DFT results

Compound & Symmetry & System & Functional & Remark & Result \\
\hline
HfMoS3Te & P3m1 & on the lattice of HfZrS3Te & PBEsol+DMFT & - & max. long-lived d moment (PM state) 1.669 μ_B; largest instantaneous d-shell magnetic moment 2.353 μ_B \\
AlSiSe & R$\bar{3}$m & - & HSE & - & computed E$_{g}$ 1.8 eV \\
CdSbS$_{2}$Cl & Pnma & Fe-on-Sb substitution & r²SCAN with HSE06 band edges & further charges may be stable & unpaired-spin count for q = +2 3; unpaired-spin count for q = +1 4; unpaired-spin count for q = 0 5; unpaired-spin count for q = -1 4 \\
RbHg$_{2}$I & Cmcm & - & r²SCAN + spin-orbit coupling & - & spin-splitting energy ΔE (VB) 0.00 meV; valence-band spin-splitting constant 0.00 eV Å; spin-orbit-induced spin splitting in the conduction band 0.00 meV; spin-splitting coefficient α$_{CB}$ 0.00 eV Å \\
HfZr$_{2}$C$_{3}$ & P$\bar{3}$m1 & - & r²SCAN & - & pressure derivative of the highest mode frequency 3.2 cm-1/GPa; Gruneisen parameter of the highest phonon mode 1.13; minimum phonon Gruneisen parameter with a low-frequency cutoff of 50 cm-1 1.13; bulk modulus 235 GPa \\
ilmenite-type TlSbO$_{3}$ & - & F-on-O substitution & the study of a defect in HSE06 (with r²SCAN+rVV10's lattice and size correction) & - & HSE06 acceptor ionisation energy of the defect, measured from the top of the valence band 2.23 eV; HSE06 energy separation between the deepest defect level and the nearest band edge 1.09 eV; E$_{C}$ − E$_{D}$ of the dopant (HSE06) 1.09 eV \\
La$_{6}$SiSe$_{3}$S$_{2}$ & C2/m & - & r²SCAN+rVV10 & - & E$_{form}$ -2.1 eV/atom \\
La$_{4}$CuAg & P4/mmm & - & r²SCAN & - & occupation n_5d per La atom 2.3; centroid of the occupied La 5d PDOS (E$_{F}$ = 0) -1.27 eV; occupation n_4f per La atom 0.1; centroid of the occupied La 4f PDOS (E$_{F}$ = 0) -1.00 eV; occupation n_3d per Cu atom 9.7; centroid of the occupied Cu 3d PDOS (E$_{F}$ = 0) -2.97 eV \\
TaIr$_{2}$B$_{4}$ & Immm & - & r²SCAN & - & electronic density of states near the Fermi level (within about 0.2 eV) 0.174 states/eV per atom \\
NiV(PO$_{4}$)$_{2}$ & P2$_{1}$/m & at T = 300 K & r²SCAN+U & - & lattice component of thermal conductivity (κ$_{l}$) 10 W/(m K); isotopically pure κ$_{ph}$ 10 W/(m K); lattice thermal conductivity including grain-boundary scattering (100 nm grains) 6.0 W/(m K); thermal diffusivity due to phonons 4.2 mm²/s; volumetric heat capacity at constant volume 2.41 MJ/(m³ K); heat-capacity-weighted anharmonic phonon linewidth as a percentage of frequency 1.3 \\
Ba$_{2}$Au$_{6}$GeSi & C2/m & - & r²SCAN & - & occupation n_4p per Ge atom 3.4; centroid of the occupied Ge 4p PDOS (E$_{F}$ = 0) -3.71 eV; occupation n_3p per Si atom 3.3; centroid of the occupied Si 3p PDOS (E$_{F}$ = 0) -4.42 eV \\
RaCa$_{2}$Y$_{6}$O$_{12}$ & P$\bar{6}$ & - & Boltzmann equation in r²SCAN & - & coherence fraction κ$_{C}$/(κ$_{P}$ + κ$_{C}$) at 300 K from r2SCAN BTE calculations 13.67 %; average phonon broadening relative to mode frequency at 300 K from the BTE with the r2SCAN functional 2.97 %; average lattice thermal conductivity at 300 K (r2SCAN) 3.94 W/(m K) \\
Na$_{3}$PaF$_{8}$ & I4/mmm & electron carriers & r²SCAN + spin-orbit coupling & The electrons are so heavy that they may hop rather than move in bands, which the calculation assumes & Seebeck coefficient at 600 K and a carrier concentration of 1e+18 cm⁻³ -860 μV K⁻¹; Seebeck coefficient at 600 K and a carrier concentration of 1e+19 cm⁻³ -661 μV K⁻¹; Seebeck coefficient at 600 K and a carrier concentration of 1e+20 cm⁻³ -463 μV K⁻¹; Seebeck coefficient at 600 K and a carrier concentration of 1e+21 cm⁻³ -261 μV K⁻¹ \\
CaNi3(CO3)4 & R32 & - & r²SCAN+U and HSE06 & - & stiffness coefficient c$_{11}$ 250 GPa; stiffness coefficient c$_{12}$ 123 GPa; stiffness coefficient c$_{13}$ 80.2 GPa; stiffness coefficient c$_{33}$ 150 GPa; stiffness coefficient c$_{44}$ 39.9 GPa; stiffness coefficient c$_{14}$ 24.8 GPa \\
Ca3PtSn3Ge2 & P-62m & - & r²SCAN & - & mean atoms-in-molecules (AIM) basin volume for Ca 14.4 Å³; mean atoms-in-molecules (AIM) basin volume for Pt 26.8 Å³; mean atoms-in-molecules (AIM) basin volume for Sn 27.0 Å³; mean atoms-in-molecules (AIM) basin volume for Ge 31.4 Å³ \\
ScZn2Sn & P4/mmm & - & r²SCAN & - & E$_{form}$ -0.4 eV/atom \\
ScMg$_{2}$Au$_{4}$Al & R$\bar{3}$m & - & r²SCAN & - & stiffness coefficient c$_{11}$ 173 GPa; stiffness coefficient c$_{12}$ 77.8 GPa; stiffness coefficient c$_{13}$ 78.5 GPa; stiffness coefficient c$_{33}$ 152 GPa; stiffness coefficient c$_{44}$ 29.5 GPa; stiffness coefficient c$_{14}$ -9.2 GPa \\
InGa4As2Sb3 & Imm2 & +2% biaxial strain in the (001) plane, other dimensions held & GGA-PBEsol & - & lowest ω$_{opt}$(Γ) (< 0 if imaginary) 42.54 cm-1 \\
CdIn$_{4}$As$_{4}$Se & R3m & - & r²SCAN+rVV10 & - & average phonon frequency ⟨ω⟩ 142 cm-1; Debye temperature from the mean phonon frequency 272 K; widest phononic band gap 10 cm-1; vibrational energy at 0 K 26.3 meV/atom; specific heat at constant volume at 298 K 0.250 J g⁻¹ K⁻¹ \\
Ag2Pb2Te2Se & R-3m & gap: G0W0, wavelength: 365, period: 100, width: 30, height: 150 & Meep, on r²SCAN+rVV10 with the gap of G0W0 from r²SCAN & - & wire-grid polarizer extinction ratio at 365 nm 39.5 dB; wire-grid polarizer transmittance at 365 nm 65 % \\
In$_{8}$As & I4/mmm & - & r²SCAN & - & occupation n_5s per In atom 1.3; centroid of the occupied In 5s PDOS (E$_{F}$ = 0) -4.56 eV; occupation n_5p per In atom 1.7; centroid of the occupied In 5p PDOS (E$_{F}$ = 0) -3.69 eV; occupation n_4s per As atom 1.8; centroid of the occupied As 4s PDOS (E$_{F}$ = 0) -10.28 eV \\
Zn$_{3}$Al$_{3}$Si$_{2}$TaO$_{14}$ & P321 & - & r²SCAN+rVV10 & doubtful: it includes the strain energy of another functional's geometry & E$_{form}$ -2.7 eV/atom \\
Heusler Cu$_{2}$TiAl & - & single Al ↔ Cu site swap, charge: 0 & r²SCAN & - & total energy change on exchanging the positions of two nearby atoms 1.20 eV \\
P6$_{3}$/mmc MgMoN$_{2}$(0001)/Pnnm OsP$_{2}$(001) & - & - & r²SCAN+rVV10 with HSE06 band edges & - & valence-band offset (MgMoN$_{2}$ minus OsP$_{2}$) 0.927 eV; conduction-band offset (MgMoN$_{2}$ minus OsP$_{2}$) 0.829 eV \\